Computed values

## trigonal Sn₂GeSe₆ (P3̄1m)
rev-vdW-DF2 results
unit-cell volume (Z = 1): 228.4 Å³

## Mo4Rh8Co3Ni (Cm)
MACE-MPA-0 (machine-learned potential) results
unit-cell volume (32 atoms): 435.3 Å³

## tetragonal CuRuNb₂ (P4/mmm)
r²SCAN results
unit-cell volume (Z = 3): 184.0 Å³
volume per atom: 15.34 Å³

## orthorhombic RaSn (Cmcm)
r²SCAN results
unit-cell volume (Z = 4): 344.4 Å³

## CdGa2Se4 (P-42m)
LDA results
unit-cell volume: 172.4 Å³
number of atoms in the cell: 7
volume per atom: 24.62 Å³

## hexagonal Pd₂Ge (P6₃/mmc)
GGA-PBEsol results
unit-cell volume (6 atoms): 87.68 Å³

## orthorhombic BSe₂ (Pnma)
r²SCAN results
unit-cell volume: 661.2 Å³
number of atoms in the cell: 24

## Ni3Sn (Fm-3m)
GGA-PBEsol results
unit-cell volume: 200.0 Å³
number of atoms in the cell: 16
volume per atom: 12.50 Å³

## SrSnC (P4/nmm)
r2SCAN+rVV10 results
unit-cell volume (Z = 2): 137.4 Å³

## Ag3NbSe4 (P-43m)
PET-OMAD-S (machine-learned potential) results
unit-cell volume (8 atoms): 225.8 Å³

## tetragonal Bi₂FeAlO₆ (P4/mmm)
GGA-PBE results
unit-cell volume (Z = 1): 110.2 Å³

## SrGaSn (P63/mmc)
MACE-MPA-0 (machine-learned potential) results
unit-cell volume: 341.3 Å³
number of formula units Z: 4